DFT-HSE06 predicts that LiFeO$_3$ (space group R$\bar{3}$) has a calculated bandgap energy of 2.82 eV.
DD-r2SCANH predicts that zinc blende aluminium nitride has a calculated bandgap energy of 5.46 eV. When AlN (F-43m) is measured, the band gap is 5.34 eV (zincblende).